First-principles data

[DFT (r2SCAN)] Hf2Ta4Rh7Sb7(1-10) surface (P1) (remark: may be polar): surface energy = 1.70 J m-2
[r2SCAN+rVV10] Hf2ZnN(021) surface (Cmcm): surface energy = 2.42 J m-2
[DFT (r2SCAN)] ThTaN3(001) surface (Pnma): surface energy = 1.52 J m-2
[DFT (r2SCAN)] Ba2HfTaO6(11-20) surface (P63/mmc) (remark: may be polar): surface energy = 2.83 J m-2
[r2SCAN+rVV10] PdSnSe (P213), (210) surface: surface energy = 0.95 J m-2
[DFT (r2SCAN)] half-Heusler ScNiBi(331) surface, without spin polarization (remark: may be polar): surface energy = 1.44 J m-2
[DFT (r2SCAN)] BaSr2MgSi2O8(0001) surface (P-3m1), top layer half a plane of BaO2, then Si: surface energy = 1.12 J m-2
[DFT (r2SCAN)] LiAlTiSe4(100) surface (I-4): surface energy = 0.39 J m-2
[DFT (r2SCAN)] K2CdPb(100) surface (Cmcm), top layer K, then CdPb: surface energy = 0.23 J m-2
[r2SCAN+SOC] NbIr (Pmma), (100) surface, 20.5 Å film (remark: doubtful: it includes the strain energy of another functional's geometry): surface energy = 2.26 J m-2
[DFT (r2SCAN)] hexagonal antiperovskite Ba3BiN(10-10) surface: surface energy = 0.44 J m-2
[r2SCAN+rVV10] Hf6MnZn5(001) surface (Immm), 6.8 Å thick layer: surface energy = 2.14 J m-2
[DFT (r2SCAN)] CaNiN(103) surface (P42/mmc), without spin polarization: surface energy = 1.54 J m-2
[r2SCAN+rVV10] BaSrMgAsP(100) surface (Cmc21), top layer BaSrMgAsP, then BaSrMgAsP: surface energy = 1.05 J m-2
[DFT (r2SCAN)] Mg3Hg2Se5 (I-4m2), (100) surface: surface energy = 0.39 J m-2
[DFT (r2SCAN)] Hf5Rh2In4(041) surface (Pbam): surface energy = 1.60 J m-2